formula & symmetry & functional & result \\
\hline
In2Ga3As3Sb2 & R3m & r²SCAN & cell volume (hexagonal axes) 826.7 Å³; number of atoms in the cell 30 \\
BaI2 & R-3m & optB88-vdW & volume of the unit cell (hexagonal axes) 886.5 Å³; number of formula units Z 6 \\
Ti4NiBe & Cmmm & r²SCAN+rVV10 & conventional cell volume 172.7 Å³; number of atoms in the cell 12 \\
CaNiSb2 & P4/nmm & PBEsol & volume of the unit cell (Z = 2) 179.4 Å³ \\
BiVO4 & Cmmm & r²SCAN & volume of the conventional unit cell (Z = 2) 152.7 Å³ \\
Ta3VO10 & Pm & PET-OMAD-S (machine-learned potential) & unit cell volume (14 atoms) 184.9 Å³ \\
Zr4MoC5 & R-3m & r²SCAN & unit cell volume (hexagonal axes) 372.9 Å³; number of atoms in the cell 30 \\
Zn3Ge2Te5 & R3m & r²SCAN+rVV10 & cell volume V (hexagonal axes, Z = 3) 837.3 Å³ \\
AlPSiSe & P3m1 & SCAN+rVV10 & conventional cell volume 90.52 Å³; number of atoms in the cell 4; volume per atom 22.63 Å³ \\
BaSn & R-3m & mBEEF & unit-cell volume (hexagonal axes, Z = 3) 252.2 Å³ \\
Li3Ni4SbO8 & C2/m & HSE06 & volume of the unit cell (Z = 2) 297.0 Å³ \\
Fe3F8 & P-1 & r²SCAN+U & unit cell volume 142.9 Å³; number of formula units Z 1 \\
Cd2PbO4 & Fd-3m & MACE-MPA-0 (machine-learned potential) & cell volume V (Z = 8) 850.6 Å³ \\
CuBiTeSe & Pmc2_1 & PBE & unit-cell volume (Z = 2) 234.6 Å³ \\
WZ InP & - & GFN1-xTB (tight binding) & cell volume 106.8 Å³; number of atoms in the cell 4 \\
Li2ThN2 & P-3m1 & r²SCAN & unit cell volume 65.00 Å³; number of formula units Z 1; volume per atom 13.00 Å³ \\